DFT results

* Nb<sub>3</sub>Fe<sub>8</sub>In [P3m1]: r²SCAN volume of the unit cell 166.0 Å³, number of formula units Z 1, volume per atom 13.83 Å³